Simulation summary

BaAu7Ge2 in Cmmm by r²SCAN -> nearest-neighbour Au–Ge distance 2.53 Å, nearest-neighbour Ba–Au distance 3.40 Å